DFT results

Ti3Ir2Ga3 (P-62m) by r2SCAN → lowest optical phonon at the zone centre (negative if imaginary) 107.0 cm⁻¹
Ag1 Au4 Sn3 (Pmm2), ε_[001] = -2%, uniaxial by PET-OMat-S (machine-learned potential) → lowest optical phonon at the zone centre (negative if imaginary) 27.93 cm⁻¹
Cu1 La2 O12 Sr2 Ti3 (P4/mmm) by r2SCAN shifted to the HSE06 gap → refractive index at 589 nm (across c) 2.50, refractive index at 589 nm (along c) 2.22
MgP2O6 (C2/c), (010) surface, ending in 2 O over Mg by r2SCAN → filled surface states above valence top 0.87 eV, empty surface states below conduction bottom 0.32 eV, tensile surface stress averaged over directions -0.4 N/m